When LiScSn3O8 (space group P63mc) (temperature: 300) is calculated with Boltzmann equation in the hybrid HSE06, the average lattice thermal conductivity at 300 K (HSE06) is 12.2 W/mK, the min. principal κL (300 K, BTE, HSE06) is 9.29 W/mK, the κL,max/κL,min at 300 K (HSE06, BTE) is 1.47, the HSE06-BTE average phonon linewidth normalized by frequency at 300 K is 1.32 % and the coherence fraction κC/κL at 300 K (HSE06, BTE) is 3.10 %.